Computed values

| formula | space group | theory | energy separation ΔE to the next valence band [eV] |
|---|---|---|---|
| GaAlS3 | Cc | r²SCAN | 0.69 |
| C9H10N2S2 | P-1 | r²SCAN+rVV10 | 0.16 |
| triclinic InPO<sub>4</sub>·H<sub>2</sub>O | P-1, no. 2 | r²SCAN | 0.10 |
| Tl2CaP2O6 | R-3m | r²SCAN | 0.79 |
| orthorhombic Fr<sub>2</sub>HfS<sub>3</sub> | Cmcm, no. 63 | r²SCAN+rVV10 | 0.01 |
| Ba2CuZn2P3 | P63/mmc | r²SCAN | 0.00 |
| rhombohedral hafnium diselenide (HfSe<sub>2</sub>) | R-3m, no. 166 | r²SCAN+rVV10 | 0.00 |
| LiScSi2O6 | C2/c | r²SCAN | 0.00 |
| hexagonal K<sub>3</sub>Ta<sub>3</sub>O<sub>6</sub>(BO<sub>3</sub>)<sub>2</sub> | P-62m, no. 189 | r²SCAN | 0.00 |
| orthorhombic FrAsS<sub>3</sub> | Immm, no. 71 | r²SCAN+rVV10 | 0.07 |
| cubic TcSeS | F-43m, no. 216 | r²SCAN | 0.00 |
| monoclinic Sc<sub>2</sub>OI<sub>3</sub> | C2/m, no. 12 | r²SCAN+rVV10 | 1.84 |
| aluminum phosphate-31 | R-3, no. 148 | r²SCAN | 0.00 |
| Sr2MgCrN4 | Pmmn | r²SCAN | 0.17 |
| C10H10N4O2 | C2/c | r²SCAN+rVV10 | 0.00 |
| monoclinic K<sub>2</sub>InBiO | P2<sub>1</sub>/m, no. 11 | r²SCAN+rVV10 | 0.56 |